First-principles data

Crystal	Symmetry	Functional	Result
YTaSiO<sub>6</sub>	P-1	GGA-PBE	magnetic moment 0.0 μB per atom
Li<sub>5</sub>CuI<sub>3</sub>Br<sub>3</sub>	P31m	r²SCAN+D4	holes' least distance to the next band, among the states near their edge 0.00 eV; hole mass in the lightest direction 2.33 mₑ; holes' distance to the next band at their edge 0.00 eV
BaZnPF	P4/nmm	r²SCAN	density 5.15 g/cm³; energy above competing phases -14 meV/atom; cohesive energy 4.05 eV/atom
NaMoO<sub>3</sub>F	P2<sub>1</sub>/m	r²SCAN	density 3.83 g/cm³; energy above competing phases -5 meV/atom; cohesive energy 5.07 eV/atom